Compound; Space group; Functional; Result
MoF₃; R3̄c; r2SCAN+U; "MFP above which phonons contribute half of κL at 300 K from the Boltzmann transport equation with r²SCAN+U 24.4 nm; four-phonon scattering fraction for heat-carrying modes at 300 K from the Boltzmann transport equation with r2SCAN+U 11.5 %"
V₂SrO₅; Pmmn; r2SCAN+U; "MFP above which phonons contribute half of κL at 300 K from the Boltzmann transport equation with r²SCAN+U 29.4 nm; four-phonon scattering fraction for heat-carrying modes at 300 K from the Boltzmann transport equation with r2SCAN+U 5.3 %; r2SCAN+U lattice thermal conductivity at 300 K for a grain size of 50 nm, normalized to the bulk value 59.1 %"